Simulation summary

diffusion Monte Carlo on cohesion (with LDA's fixed nodes, against r2SCAN) gives tetragonal MgZrN2 (No. 141) a diffusion Monte Carlo correction to the cohesive energy of 0.04 eV atom⁻¹.

diffusion Monte Carlo on cohesion (with LDA's fixed nodes, against r2SCAN) gives Ba4Sr2Y3Sb3O18 (P1) a diffusion Monte Carlo correction to the cohesive energy of 0.05 eV atom⁻¹.

diffusion Monte Carlo on cohesion (with LDA's fixed nodes, against r2SCAN+rVV10) predicts that monoclinic SbAsSe3 (No. 14) has a diffusion Monte Carlo correction to the cohesive energy of -0.16 eV atom⁻¹.

diffusion Monte Carlo on cohesion (with LDA's fixed nodes, against r2SCAN) gives Cs3YF6 (I4/mmm) a diffusion Monte Carlo correction to the cohesive energy of 0.07 eV atom⁻¹.